Computed values

Crystal & Theory & Remark & Result \\
\hline
tetragonal Bi₂O₂Te(101)/zircon-type ZrSiO₄(100) interface & r²SCAN+rVV10 with HSE06 band edges & - & valence offset (film less substrate) 3.47 eV; conduction offset (film less substrate) -2.82 eV \\
P42/mnm TiO2(110) on I-42d CuBS2(101) & r²SCAN+rVV10 with HSE06 band edges & - & valence offset (film less substrate) -2.19 eV; conduction offset (film less substrate) -1.56 eV \\
cubic Si(110)/tetragonal CuGaSe₂(110) interface & r²SCAN+rVV10 & - & valence offset (film less substrate) -0.08 eV \\
wurtz-stannite AgCd₂GaS₄(100)/SiC(100) [F-43m] interface & r²SCAN+rVV10 with HSE06 band edges & - & valence offset (film less substrate) 0.47 eV; conduction offset (film less substrate) 0.47 eV \\
F-43m AgI(110) on I-42d ZnSnSb2(110) & r²SCAN+rVV10 with dielectric-dependent hybrid r²SCAN band edges & not checked against measurements & valence offset (film less substrate) -1.59 eV; conduction offset (film less substrate) 1.06 eV \\
Ibam SiSe2(100) on Pnma SrZnO2(001) & r²SCAN+rVV10 with HSE06 band edges & - & valence offset (film less substrate) 0.27 eV; conduction offset (film less substrate) -0.93 eV \\
hexagonal AlN(10-10)/orthorhombic Al₄CO₄(110) interface & r²SCAN+rVV10 with HSE06 band edges & - & valence offset (film less substrate) -0.08 eV; conduction offset (film less substrate) 0.36 eV \\
orthorhombic RbO(001)/cubic ZnTe(100) interface, fit 2 & r²SCAN+rVV10 with HSE06 band edges & - & valence offset (film less substrate) 1.15 eV; conduction offset (film less substrate) 2.61 eV \\
NaCl-type NaI(110)/cubic HfO₂(110) interface, fit 2 & r²SCAN+rVV10 with HSE06 band edges & - & valence offset (film less substrate) 1.29 eV; conduction offset (film less substrate) 0.325 eV \\
P-4m2 Si3Ge(112) [diamond structure (110)] on P-62m NaO(10-10) & r²SCAN+rVV10 with HSE06 band edges & - & valence offset (film less substrate) 2.35 eV; conduction offset (film less substrate) -0.80 eV \\
I-42d AgGaS2(110) on F-43m GaP(110) & r²SCAN+rVV10 with HSE06 band edges & this method missed its lab check & valence offset (film less substrate) -0.36 eV; conduction offset (film less substrate) -0.30 eV \\
cubic SiGe(110)/monoclinic ZnV₂O₆(001) interface & r²SCAN+rVV10 with HSE06 band edges & - & valence offset (film less substrate) 2.98 eV; conduction offset (film less substrate) 0.408 eV \\
α-CaF₂(111)/orthorhombic YF₃(101) interface & r²SCAN+rVV10 with HSE06 band edges & - & valence offset (film less substrate) 0.74 eV; conduction offset (film less substrate) -0.08 eV \\
L-Mg₂NF(001)/chalcopyrite MgGeAs₂(001) interface & r²SCAN+rVV10 with HSE06 band edges & - & valence offset (film less substrate) -2.64 eV; conduction offset (film less substrate) -0.477 eV \\
F-43m AlP(110) on P-4m2 AlGaAs2(100) [zincblende (110)] & HSE06 hybrid DFT & not checked against measurements & valence offset (film less substrate) -0.95 eV; conduction offset (film less substrate) -0.45 eV \\
wurtzite-stannite Cu₂CdSiS₄(110)/hexagonal ZnO(10-10) interface & r²SCAN+rVV10 with HSE06 band edges & - & valence offset (film less substrate) 1.04 eV; conduction offset (film less substrate) 0.877 eV \\
orthorhombic TlAgTe(101)/monoclinic HfZrO₄(102) [ferroelectric hafnia (210)] interface & r²SCAN+rVV10 with HSE06 band edges & - & valence offset (film less substrate) 3.12 eV; conduction offset (film less substrate) -1.72 eV \\
rhombohedral CrCl₃(0001)/cubic Si(111) interface & r²SCAN+rVV10 with HSE06 band edges & - & valence offset (film less substrate) -2.81 eV; conduction offset (film less substrate) -0.0177 eV \\
trigonal Te(10-10)/trigonal B₂O₃(01-11) interface & r²SCAN+rVV10 with HSE06 band edges & - & valence offset (film less substrate) 5.07 eV; conduction offset (film less substrate) -3.03 eV \\
chalcopyrite CuBS₂(110)/cubic CaO(100) interface & r²SCAN+rVV10 with HSE06 band edges & - & valence offset (film less substrate) -0.606 eV; conduction offset (film less substrate) -3.18 eV \\
tetragonal BaTe₃(001)/tetragonal Ba₂ZnN₂(001) interface & r²SCAN+rVV10 with HSE06 band edges & - & valence offset (film less substrate) -0.84 eV; conduction offset (film less substrate) -0.64 eV \\
ferroelectric orthorhombic HfO₂(100)/cubic BAs(110) interface & r²SCAN+rVV10 with HSE06 band edges & - & valence offset (film less substrate) -3.81 eV; conduction offset (film less substrate) 0.48 eV \\
zircon-type ThSiO₄(100)/cubic GeTe(111) interface & r²SCAN+rVV10 with HSE06 band edges & - & valence offset (film less substrate) -4.56 eV; conduction offset (film less substrate) 1.97 eV \\